Crystal; Space group; Case; Theory; Result
MnGaO3; P63/mmc; -; PBEsol+DMFT; "largest screened d-shell local moment in the paramagnetic phase 3.941 Bohr magnetons; largest instantaneous d-shell moment m_inst 4.010 Bohr magnetons"
Cr2P; Fm-3m; -; PBEsol+DMFT; "largest screened d-shell local moment in the paramagnetic phase 1.665 Bohr magnetons; largest instantaneous d-shell moment m_inst 2.515 Bohr magnetons; quasiparticle mass renormalization 3.563"
Nb3Se2; I4/mmm; +1% biaxial strain in the (001) plane; PBEsol+DMFT; "largest screened d-shell local moment in the paramagnetic phase 0.061 Bohr magnetons; largest instantaneous d-shell moment m_inst 1.722 Bohr magnetons; quasiparticle mass renormalization 1.098"
S4Se2VZr2; P3m1; at 6 GPa; PBEsol+DMFT; "largest screened d-shell local moment in the paramagnetic phase 0.580 Bohr magnetons; largest instantaneous d-shell moment m_inst 1.886 Bohr magnetons; quasiparticle mass renormalization 1.471"
Al6C3N2; R-3m; Cr incorporated on the Al sublattice (next to 3 C), 1 in 18; PBEsol+DMFT; "largest screened d-shell local moment in the paramagnetic phase 1.935 Bohr magnetons; largest instantaneous d-shell moment m_inst 2.440 Bohr magnetons"
TiCoNi2; P4/mmm; Al substituting for Co, 1 in 8; PBEsol+DMFT; "largest screened d-shell local moment in the paramagnetic phase 0.248 Bohr magnetons; largest instantaneous d-shell moment m_inst 1.618 Bohr magnetons"
CHfNV; I-4m2; on the lattice of TiHfCN; PBEsol+DMFT; "largest screened d-shell local moment in the paramagnetic phase 0.476 Bohr magnetons; largest instantaneous d-shell moment m_inst 1.842 Bohr magnetons; quasiparticle mass renormalization 1.496"
Co4In3Ge; Pmmm; -; PBEsol+DMFT; "largest screened d-shell local moment in the paramagnetic phase 0.473 Bohr magnetons; largest instantaneous d-shell moment m_inst 1.416 Bohr magnetons; quasiparticle mass renormalization 1.772"
HfN2SiTi4; P-6m2; -; PBEsol+DMFT; "largest screened d-shell local moment in the paramagnetic phase 0.129 Bohr magnetons; largest instantaneous d-shell moment m_inst 1.562 Bohr magnetons; quasiparticle mass renormalization 1.137"
Cl3CsMn; R3m; -; PBEsol+DMFT; "largest screened d-shell local moment in the paramagnetic phase 4.845 Bohr magnetons; largest instantaneous d-shell moment m_inst 4.860 Bohr magnetons"
MnPtS3Se; Cm; -; PBEsol+DMFT; "largest screened d-shell local moment in the paramagnetic phase 3.265 Bohr magnetons; largest instantaneous d-shell moment m_inst 3.490 Bohr magnetons"
AsHf2Ti2; P-3m1; -; PBEsol+DMFT; "largest screened d-shell local moment in the paramagnetic phase 0.235 Bohr magnetons; largest instantaneous d-shell moment m_inst 1.688 Bohr magnetons; quasiparticle mass renormalization 1.185"
TaNb2B4; Immm; -; PBEsol+DMFT; "largest screened d-shell local moment in the paramagnetic phase 0.067 Bohr magnetons; largest instantaneous d-shell moment m_inst 1.682 Bohr magnetons; quasiparticle mass renormalization 1.046"
AlB2-type B2V; P6/mmm; -; PBEsol+DMFT; "largest screened d-shell local moment in the paramagnetic phase 0.129 Bohr magnetons; largest instantaneous d-shell moment m_inst 1.762 Bohr magnetons; quasiparticle mass renormalization 1.187"
Fe5Ir; Cmmm; -; PBEsol+DMFT; "largest screened d-shell local moment in the paramagnetic phase 2.072 Bohr magnetons; largest instantaneous d-shell moment m_inst 2.494 Bohr magnetons"
Mn3FeNi2; P4/mmm; -; PBEsol+DMFT; "largest screened d-shell local moment in the paramagnetic phase 3.587 Bohr magnetons; largest instantaneous d-shell moment m_inst 3.730 Bohr magnetons"
Au4V; C2/m; +3.6% shear strain between [010] and [100]; PBEsol+DMFT; "largest screened d-shell local moment in the paramagnetic phase 2.789 Bohr magnetons; largest instantaneous d-shell moment m_inst 3.106 Bohr magnetons"
HfNi2Si2; I4/mmm; Fe substituting for Si, 1 in 10; PBEsol+DMFT; "largest screened d-shell local moment in the paramagnetic phase 1.518 Bohr magnetons; largest instantaneous d-shell moment m_inst 2.226 Bohr magnetons"
double perovskite CoMnO6Y2; -; -; PBEsol+DMFT; "largest screened d-shell local moment in the paramagnetic phase 2.968 Bohr magnetons; largest instantaneous d-shell moment m_inst 3.153 Bohr magnetons"
CSeTiZr; P-6m2; -; PBEsol+DMFT; "largest screened d-shell local moment in the paramagnetic phase 0.080 Bohr magnetons; largest instantaneous d-shell moment m_inst 1.554 Bohr magnetons; quasiparticle mass renormalization 1.119"
Mn2CoGe; F-43m; Bi substituting for Co, 1 in 8; PBEsol+DMFT; "largest screened d-shell local moment in the paramagnetic phase 3.462 Bohr magnetons; largest instantaneous d-shell moment m_inst 3.632 Bohr magnetons"
AsCuN2; C2; -; PBEsol+DMFT; "largest screened d-shell local moment in the paramagnetic phase 0.008 Bohr magnetons; largest instantaneous d-shell moment m_inst 0.261 Bohr magnetons; quasiparticle mass renormalization 1.000"
ordered LuW0.5Mo0.5; P4mm; -; PBEsol+DMFT; "largest screened d-shell local moment in the paramagnetic phase 0.094 Bohr magnetons; largest instantaneous d-shell moment m_inst 1.735 Bohr magnetons; quasiparticle mass renormalization 1.027"
CrRh3; Pm-3m; -; PBEsol+DMFT; "largest screened d-shell local moment in the paramagnetic phase 1.658 Bohr magnetons; largest instantaneous d-shell moment m_inst 2.636 Bohr magnetons"
Ni5Ru4; I4/mmm; on the lattice of Fe4Ni5; PBEsol+DMFT; "largest screened d-shell local moment in the paramagnetic phase 0.177 Bohr magnetons; largest instantaneous d-shell moment m_inst 1.560 Bohr magnetons; quasiparticle mass renormalization 1.428"
L12 TiCo3; Pm-3m; -; PBEsol+DMFT; "largest screened d-shell local moment in the paramagnetic phase 0.343 Bohr magnetons; largest instantaneous d-shell moment m_inst 1.617 Bohr magnetons; quasiparticle mass renormalization 1.635"
CoPtSi; P4/nmm; -0.75% uniaxial strain along [001]; PBEsol+DMFT; "largest screened d-shell local moment in the paramagnetic phase 0.222 Bohr magnetons; largest instantaneous d-shell moment m_inst 1.356 Bohr magnetons; quasiparticle mass renormalization 1.367"
In4Ni; Pm-3m; -; PBEsol+DMFT; "largest screened d-shell local moment in the paramagnetic phase 0.050 Bohr magnetons; largest instantaneous d-shell moment m_inst 0.938 Bohr magnetons; quasiparticle mass renormalization 1.059"
CoNi4Pd; Cmmm; +1.5% biaxial strain in the (001) plane; PBEsol+DMFT; "largest screened d-shell local moment in the paramagnetic phase 1.676 Bohr magnetons; largest instantaneous d-shell moment m_inst 1.900 Bohr magnetons"
Ir2Mn; Cmmm; -; PBEsol+DMFT; "largest screened d-shell local moment in the paramagnetic phase 2.572 Bohr magnetons; largest instantaneous d-shell moment m_inst 3.072 Bohr magnetons"
Nb2Co8NiTi; P3m1; -; PBEsol+DMFT; "largest screened d-shell local moment in the paramagnetic phase 0.364 Bohr magnetons; largest instantaneous d-shell moment m_inst 1.750 Bohr magnetons; quasiparticle mass renormalization 1.506"
Zr2FeCo2; Immm; -; PBEsol+DMFT; "largest screened d-shell local moment in the paramagnetic phase 1.549 Bohr magnetons; largest instantaneous d-shell moment m_inst 2.208 Bohr magnetons"